Calculated properties

Q: What does r2SCAN+rVV10 with HSE06 band edges give for O_F in triclinic Sn2CaF6 in #2 (site 2i at 0.41 0.94 0.11)?
A: The transition level below conduction band (+3/+2) is 4.15 eV, the transition level below conduction band (+2/+1) is 4.00 eV, the transition level above valence band (+1/-1) is 1.48 eV and the transition level below conduction band (+1/-1) is 2.82 eV.

Task: estimate the r2SCAN+rVV10 with HSE06 band edges result for Sb_Sn in rhombohedral SnGe7Te8 in #160 (remark: further charges may be stable).
Answer: transition level below conduction band (+1/0) 0.08 eV

Task: estimate the HSE06 hybrid DFT result for N_O in rhombohedral silver orthoborate (Ag3BO3) in #167.
Answer: transition level below conduction band (+1/0) 2.19 eV, transition level above valence band (0/-1) 1.42 eV and transition level below conduction band (0/-1) 0.79 eV

Task: estimate the r2SCAN with HSE06 band edges result for Gd_Zr in HZO (HfZrO4) in #115 (remark: further charges may be stable; 4f levels left out).
Answer: transition level below conduction band (+1/-1) 5.00 eV

Q: What does r2SCAN with HSE06 band edges give for C_O in orthorhombic MgTe2O5 in #60 (site 4c at 0 0.44 0.25) (remark: further charges may be stable)?
A: The transition level below conduction band (+4/+2) is 3.06 eV, the transition level above valence band (+2/-1) is 1.18 eV, the transition level below conduction band (+2/-1) is 2.19 eV, the transition level above valence band (-1/-2) is 1.34 eV and the transition level below conduction band (-1/-2) is 2.03 eV.

Q: What does HSE06 hybrid DFT give for W_i in cubic dysprosium oxide (remark: further charges may be stable; 4f levels left out)?
A: The transition level below conduction band (+3/+2) is 2.32 eV, the transition level above valence band (+2/+1) is 3.38 eV, the transition level below conduction band (+2/+1) is 2.10 eV, the transition level above valence band (+1/0) is 4.26 eV and the transition level below conduction band (+1/0) is 1.22 eV.

Q: What does r2SCAN+rVV10 with HSE06 band edges give for interstitial Cu in anti-CdCl2-type Cs2O in R-3m?
A: The transition level below conduction band (+3/+2) is 2.26 eV, the transition level above valence band (+2/+1) is 1.12 eV, the transition level below conduction band (+2/+1) is 1.15 eV, the transition level above valence band (+1/0) is 2.21 eV and the transition level below conduction band (+1/0) is 0.05 eV.

Task: estimate the r2SCAN with HSE06 band edges result for vanadium incorporated on the Ta sublattice in wolframite-type gallium tantalate (remark: further charges may be stable).
Answer: transition level below conduction band (+4/+3) 4.73 eV, transition level above valence band (+3/+2) 0.62 eV, transition level below conduction band (+3/+2) 4.53 eV, transition level above valence band (+1/0) 0.89 eV and transition level below conduction band (+1/0) 4.25 eV